MnTa2O6 (space group C2/m) | PBEsol+SOC (remark: other calculations of this phase find no net moment) | magnetic moment 5.00 μB/formula unit
ThAuAl2 (space group Cmcm) | r²SCAN | total spin moment 0.00 μB per formula unit
KCr2O4 (space group P2/m) | r²SCAN+U | net magnetic moment 5.00 μB per formula unit
HfSb (space group Cmcm) | r²SCAN | total magnetic moment per formula unit 0.00 μB
NaY4Se5 (space group R-3m) | r²SCAN+rVV10 | magnetic moment 0.00 μB/formula unit
Fe5CoP3 (space group Amm2) | r²SCAN | total magnetic moment per formula unit 8.47 μ_B
AgHg2GaTe4 (space group I-4) | r²SCAN+rVV10 | total spin moment 0.00 μB per formula unit
MgCoZn2 (space group I4/mmm) | r²SCAN | total magnetic moment 1.10 μB per formula unit
Ti2AgZn (space group P4/mmm) | r²SCAN | total spin moment per formula unit 0.00 μB
CrPt6Cu (space group I4/mmm) | GGA-PBEsol (remark: another spin order may be lower) | total spin moment 2.18 μB/formula unit
Li2InFeS4 (space group F222) | GGA-PBE | magnetic moment 0.00 μB/formula unit
PtCu6Au (space group Fm-3m) | r²SCAN | net moment per formula unit 0.00 μB
HfZrBr4Cl4 (space group P2/c) | r²SCAN+rVV10 | total spin moment 0.00 μB/formula unit
HfTiMnC (space group P4/mmm) | r²SCAN | total magnetic moment 0.00 μB per formula unit
Ni3P (space group P-3c1) | r²SCAN | net moment 0.00 μB/formula unit
YGeTe (space group P4/nmm) | r²SCAN+rVV10 | magnetic moment 0.00 μB per formula unit
Li2Fe3AsO8 (space group R-3m) | PBE+U (remark: another spin order may be lower) | total spin moment per formula unit 5.00 μB
CoPt2Ni5 (space group I4/mmm) | r²SCAN | net moment per formula unit 6.11 μB
MnSn (space group P6/mmm) | optB88-vdW+SOC (remark: other calculations of this phase find no net moment) | magnetic moment per formula unit 2.22 μB
Li2Si(CN2)3 (space group P63/mcm) | r²SCAN | total spin moment 0.00 μB per formula unit
Ca4ScV2O9 (space group Fmm2) | r²SCAN | total spin moment 0.00 μB/formula unit
Rb2V2Br5Cl (space group Amm2) | r²SCAN (remark: not the ground state) | magnetic moment per formula unit 6.0 μB
VB3 (space group P63/mmc) | r²SCAN | magnetic moment per formula unit 0.00 μB
Li4H3 (space group R-3m) | rev-vdW-DF2 | net magnetic moment 0.00 μB/formula unit
MgAlP8 (space group P-1) | r²SCAN | total magnetic moment 0.00 μB per formula unit
Ba2Zr2Ni3O8 (space group I4/mmm) | LDA | net moment per formula unit 0.06 μB
Cu2MnAl Heusler alloy (space group Fm-3m) | r²SCAN | magnetic moment per formula unit 3.78 μB
LaCrGe3 (space group P63/mmc) | GGA-PBEsol (remark: other calculations of this phase find no net moment) | magnetic moment per formula unit 1.41 μB
KTl2GaF6 (space group R-3) | GGA-PBEsol | total magnetic moment 0.00 μB per formula unit
RuTaO5 (space group P2/c) | r²SCAN | magnetic moment 0.00 μB/formula unit
RbKTa2O6 (space group R3m) | r²SCAN | total magnetic moment per formula unit 0.00 μ_B
NiRh2Pt9 (space group P4/mmm) | r²SCAN | magnetic moment 6.88 μB/formula unit